crystal & symmetry & method & VB1–VB2 splitting [eV] \\
\hline
YBO3 & P-1 & r2SCAN & 0.18 \\
C17H14O3S & P-1 & r2SCAN+rVV10 & 0.17 \\
C16H13ClO3 & P-1, No. 2 & r2SCAN+rVV10 & 0.01 \\
Li4SSe & P4/mmm, No. 123 & r2SCAN & 0.00 \\
NH4CsCl2 & I41/amd & r2SCAN & 0.00 \\
B4CsH16Lu & I4_1/a, No. 88 & r2SCAN & 0.00 \\
H6Na2Pt & Fm-3m, No. 225 & r2SCAN & 0.00 \\
walstromite (BaCa2O9Si3) & - & r2SCAN & 0.34 \\
rubidium calcium carbonate fluoride (RbCa(CO3)F) & P-62m, No. 189 & r2SCAN & 0.74 \\
AsI & C2/m, No. 12 & r2SCAN+rVV10 & 0.41 \\
AlBiCdTe & R3m, No. 160 & r2SCAN+rVV10 & 0.00 \\
C18H14Cl4N2O6 & P-1, No. 2 & r2SCAN+rVV10 & 0.01 \\
C7H8CuIN2O2 & P-1, No. 2 & r2SCAN+rVV10 & 0.15 \\
LiNb13O33 & C2/m, No. 12 & r2SCAN & 0.32 \\
2H delafossite copper indium oxide & - & r2SCAN & 0.00 \\
HgCdO2 & R-3m & r2SCAN & 0.00 \\
Ca5Se6Sn & C2/m, No. 12 & r2SCAN+rVV10 & 0.78 \\
C9H9BN6O3 & P63/m & r2SCAN+rVV10 & 0.04 \\
Na4Au2SbAs & Amm2 & r2SCAN & 0.07 \\
Bi2O5Ti & Cmcm, No. 63 & r2SCAN & 0.34 \\
strontium molybdate (SrMoO4) & P2_1/c, No. 14 & r2SCAN & 0.00 \\
Ba6Br2ClN3 & C2/m, No. 12 & r2SCAN+rVV10 & 0.00 \\
Fr2Nb2O7Sr & C2/m, No. 12 & r2SCAN & 0.00 \\
MgRb2S4Si & Fddd, No. 70 & r2SCAN+rVV10 & 0.00 \\